First-principles data

r2SCAN meta-GGA predicts that tetragonal YCo2B2C (I4/mmm) has a total spin moment per formula unit of 0.00 μB. r2SCAN+rVV10 gives HfTaAlC (P-6m2) a magnetic moment per formula unit of 0.00 μB. DFT-LDA gives Fe3AlH (Pm-3m) a magnetic moment of 5.60 μB per formula unit. r2SCAN meta-GGA gives monoclinic Au5Al (C2/m) a magnetic moment of 0.00 μB per formula unit. r2SCAN meta-GGA gives orthorhombic LaCuIn4 (Cmcm) a total spin moment per formula unit of 0.00 μB. r2SCAN+U predicts that tetragonal NiReO4 (I41md) has a net moment per formula unit of 1.00 μB. r2SCAN+rVV10 predicts that NaTlOsBr6 (P-31c) has a total magnetic moment of 0.00 μB per formula unit. r2SCAN meta-GGA predicts that trigonal Al2WN3 (P3m1) (remark: the magnetic order is undecided) has a total spin moment per formula unit of 0.00 μB. r2SCAN+rVV10 gives tetragonal LiGa3As2Te2 (P-4m2) a total magnetic moment per formula unit of 0.00 μB. RPBE gives tetragonal manganomanganic oxide (Mn3O4) (I41/amd) (remark: in its own antiferromagnetic order) a total spin moment of 0.00 μB per formula unit. r2SCAN meta-GGA gives monoclinic Zn2MnSe3 (Cc) a net moment of 0.00 μB/formula unit. r2SCAN meta-GGA gives tetragonal LiNi2Pd9Te2 (P4/mmm) (remark: the magnetic order is undecided) a total magnetic moment of 2.09 μB per formula unit. DFT (PBE) predicts that hexagonal Sc2CoAl3 (P63/mmc) has a total magnetic moment of 0.00 μB per formula unit. r2SCAN+rVV10 predicts that monoclinic GeSiS3 (P21) has a total magnetic moment per formula unit of 0.00 μB. HSE06 hybrid DFT gives rhombohedral Ca3Ta4O12F2 (R-3m) a total magnetic moment of 0.00 μB per formula unit. DFT-LDA gives cubic ScHfIrCo (F-43m) a net magnetic moment of 0.34 μB per formula unit.